DFT results

crystal; symmetry; system; functional; result
Y3HfIr4; P4/mmm, tetragonal; -; r²SCAN; DOS(E_F) 0.39 per eV per atom
MgSiAs2(100) on top of AlN(10-10); -; -; r2SCAN+rVV10; "work of interfacial separation 1.87 J/m^2; minimum distance across the interface d_min 1.86 Å; interfacial dipole energy 0.69 eV"
YO(NO3); Pcca, orthorhombic; -; r2SCAN+rVV10; "average second-order on-site IFC of Y atoms 240 N/m; average second-order on-site IFC of N atoms 934 N/m; average second-order on-site IFC of O atoms 338 N/m"
CeNi2F8; C2/m; -; r2SCAN+U shifted to the HSE06 gap; "calculated excess of the optical onset over the energy gap 0.20 eV; direct absorption onset at α = 10 μm⁻¹ 2.80 eV; α_direct at λ = 589 nm 0.34 per μm; theoretical maximum power conversion efficiency of a 0.5 μm thick solar cell from direct absorption 17.0 %"
BaSr6Ir; C2/c, monoclinic; -; r²SCAN; "saturation magnetic polarisation J_s 0.017 T; spin polarization P at the Fermi energy 11 %"
Ba5HfN4F2; Amm2; -; r²SCAN; calculated bandgap energy 1.2 eV
Cu2CdGeTe2Se2; Fmm2, orthorhombic; missing Ge atom (VGe), at the chemical potential limit most favorable to the defect; r2SCAN+rVV10 with HSE06 band edges; formation energy (E_F = E_g/2) 2.66 eV
Sc2Si9B36C; Cm, monoclinic; -; r²SCAN; E_form -0.2 eV atom⁻¹